DFT results

Formula	Space group	Functional	Result
In<sub>3</sub>Ni<sub>8</sub>Sc	P3m1, No. 156	r2SCAN	bare plasma frequency ω<sub>pl</sub> 3.13 eV; root mean square (RMS) electron velocity on the Fermi surface 2.55 ×10⁵ m/s; figure of merit ρ<sub>0λ</sub> 14.6 ×10⁻¹⁶ Ω m²; minimum plasma energy ħω_p 2.87 eV; Drude plasma energy (maximum over directions) 3.59 eV; resistivity scaling figure of merit ρλ for the best axis 12.0 ×10⁻¹⁶ Ω m²
TcCs<sub>3</sub>N<sub>3</sub>	C2/m, No. 12	r2SCAN+rVV10	Tc–N nearest-neighbor distance 1.77 Å; Cs–N nearest-neighbor distance 2.93 Å
PdPtHf<sub>4</sub>	P4/mmm, No. 123	PBEsol	B<sub>0</sub> 156 GPa
VCa<sub>2</sub>BaF<sub>8</sub>	P2/m, No. 10	r2SCAN+U	local magnetic moment on V 2.33 Bohr magnetons
CrAlMgS<sub>4</sub>	Imma, No. 74	r2SCAN	size of the Al NMR quadrupolar coupling C<sub>Q</sub> 2.74 MHz; highest zero-field quadrupole resonance frequency of the Al nuclei 0.728 MHz; EFG V<sub>zz</sub> (Cr) -2.05 ×10²¹ V/m²; η of the EFG at Cr 0.06; size of the Cr NMR quadrupolar coupling C<sub>Q</sub> 7.44 MHz; highest zero-field quadrupole resonance frequency of the Cr nuclei 3.72 MHz
monoclinic K<sub>2</sub>TeBr<sub>6</sub>	P2<sub>1</sub>/c, No. 14	r2SCAN+rVV10	B<sub>0</sub> 15 GPa
VCu<sub>3</sub>TeS<sub>3</sub>	R3m, No. 160	r2SCAN	average LO phonon energy 36 meV
Sn<sub>2</sub>SeS<sub>3</sub>	Pm, No. 6	r2SCAN+rVV10	C<sub>44</sub> 46.8 GPa; C<sub>55</sub> 9.1 GPa; C<sub>66</sub> 9.1 GPa; C<sub>15</sub> 0.0 GPa; C<sub>25</sub> -0.8 GPa; C<sub>35</sub> 1.0 GPa